First-principles data

monoclinic O₁₀Sn₂TiZn₂Zr (space group Cm, No. 8) | GGA-PBEsol | longitudinal speed of sound in a polycrystal: 6.449 km/s | transverse speed of sound in a polycrystal: 3.107 km/s | elastic Debye temperature: 444.2 K
monoclinic BaN₄WZr (space group P2₁/m, No. 11) | r²SCAN | field gradient Vzz (Ba): -21.9 ×10²¹ V/m² | field gradient's asymmetry (Ba): 0.00 | quadrupole coupling size (Ba): 125 MHz | highest NQR line (Ba): 62.5 MHz | field gradient Vzz (Zr): -9.33 ×10²¹ V/m² | field gradient's asymmetry (Zr): 0.24